Simulation summary

Q: What does HSE give for aluminum arsenide (110) [F-43m]/copper aluminum diselenide (110) [I-42d] (remark: this method missed its lab check)?
A: The conduction offset (film less substrate) is -0.09 eV.

Task: estimate the r2SCAN+rVV10 with HSE06 band edges result for RbHoS<sub>2</sub>(0001) [R-3m]/SrMg<sub>2</sub>Bi<sub>2</sub>(0001) [P-3m1] (remark: 4f levels left out).
Answer: conduction offset (film less substrate) 2.86 eV

Q: What does r2SCAN+rVV10 with HSE06 band edges give for GST124(0001) [R-3m]/boron(10-11) [R-3m]?
A: The conduction offset (film less substrate) is -1.96 eV.

Task: estimate the r2SCAN+rVV10 with HSE06 band edges result for copper niobium selenide (110) [P-43m]/platinum dioxide (100) [Pnnm].
Answer: conduction offset (film less substrate) 0.80 eV

Q: What does HSE give for copper aluminum ditelluride (110) [I-42d]/copper indium diselenide (110) [I-42d] (remark: this method missed its lab check)?
A: The conduction offset (film less substrate) is 1.71 eV.